DFT results

formula, symmetry, case, method, result
LiNi4Cd, "F-43m, no. 216", -, DFT (r2SCAN), formation energy 0.00 eV per atom
RbCuPdSe5, "P21/m, no. 11", electrons, HSE06+SOC, Seebeck coefficient α for a doping density of 1e+18/cm³ at room temperature -541 μV/K; Seebeck coefficient α for a doping density of 1e+19/cm³ at room temperature -344 μV/K; Seebeck coefficient α for a doping density of 1e+20/cm³ at room temperature -157 μV/K; Seebeck coefficient α for a doping density of 1e+21/cm³ at room temperature -48 μV/K
Ca2MgAg4Al3, "P-4m2, no. 115", "substitutional Ga impurity at the Mg site (Ga_{Mg}), substitution level 1/4", DFT (r2SCAN), "near-Fermi-level density of states (DOS, window half-width ≈ 0.4 eV) 0.484 states/eV per atom"
Ca3Zn9Ge2, "Immm, no. 71", -, DFT (r2SCAN), lightness in the CIE L*a*b* color space 85; CIE a* -2; yellowness (b*) 5; chroma C* 5
Fe14CoAl, "Cmmm, no. 65", -, DFT (r2SCAN), formation energy -0.07 eV per atom
RbLuSe2, "P63/mmc, no. 194", -, hybrid DFT (HSE06), calculated minimum direct energy gap 3.62 eV; calculated fundamental gap including spin–orbit effects 2.64 eV; calculated SOC-corrected minimum direct gap 3.45 eV
potassium μ-oxo-bis(pentachlororuthenate(IV)) (K4Ru2OCl10), "I4/mmm, no. 139", evaluated at temperature T = 300 K, r²SCAN+rVV10, v_median of heat-carrying phonons 1.8 km/s
ZnGa2SeSTe2, "P1, no. 1", "biaxial ε_∥ = -1%, (100) plane", DFT (r2SCAN), frequency of the lowest Γ-point optical mode (negative values denote imaginary frequencies) 70.85 cm-1; direction-averaged optical dielectric constant 7.668; zero-frequency electronic refractive index (directional average) 2.769
K4MgZnSn2, "C2/m, no. 12", -, DFT (r2SCAN), effective mass of electrons 0.59 m₀
LaIr3Si7(0001) surface, "R-3c, no. 167", "outermost layer La, subsurface 3 Si, from the bulk band edges", hybrid DFT (HSE06), surface ionization energy 3.18 eV
Rb2CrF5, "P4/mmm, no. 123", -, DFT-PBEsol, maximum spin magnetic moment on a single atom 2.459 μ_B
CmSiO4, "I41/amd, no. 141", -, DFT (r2SCAN), calculated VBM–CBM gap 0.00 eV
TaCo6Ge6(10-11) surface, "P6/mmm, no. 191", thickness t = 11.2 Å, HISS, "near-Fermi-level density of states (DOS, window half-width ≈ 0.2 eV) 0.281 states/eV per atom"
FeIr2Pt, "P2/m, no. 10", -, DFT (r2SCAN), plasma frequency ω_p 5.52 eV; rms Fermi velocity ⟨v_F²⟩^(1/2) 4.87 ×10⁵ m/s; λ × ρ_0 8.75 ×10⁻¹⁶ Ω m²; minimum plasma frequency 4.09 eV; Drude plasma energy (maximum over directions) 7.19 eV; product of bulk resistivity and mean free path (ρ_0λ) along the optimal axis 5.45 ×10⁻¹⁶ Ω m²
Ca2Al(OH)6Br·2H2O, "P-1, no. 2", -, r²SCAN+rVV10, absolute value of eQV_zz/h at the aluminum nucleus 0.498 MHz; highest pure quadrupole resonance frequency of aluminum 0.137 MHz; V_zz(Br) 8.26 ×10²¹ V/m²; Br-site field-gradient asymmetry parameter 0.73; absolute value of eQV_zz/h at the bromine nucleus 61.7 MHz; highest pure quadrupole resonance frequency of bromine 33.4 MHz
KGaPaBr6, "P-31c, no. 163", -, r²SCAN+rVV10, energy separation to the next valence band of the same spin 0.00 eV; splitting between the highest spin-up and highest spin-down valence states 1.41 eV